Simulation summary

PBE+D3(BJ) run on Hf1 S4 V1 (P2/m), sheet, layer number N = 1 finished: formation energy from the elements = -1.16 eV/atom
DFT (PBE) run on Li4BeN2 (Pnnm) finished: D_calc = 1.66 g/cc, E_hull (compound itself excluded from the hull) = 55 meV/atom, cohesive energy of the solid = 3.50 eV/atom
r2SCAN+rVV10 run on TlInS2-III (P63/mmc) finished: D_calc = 6.71 g/cc, E_hull (compound itself excluded from the hull) = -44 meV/atom, cohesive energy of the solid = 3.50 eV/atom
DFT-LDA run on Ir1 O4 W1 (P21/c) finished: electronic DOS in a window of about ±0.4 eV centered on the Fermi energy = 0.412 states/eV per atom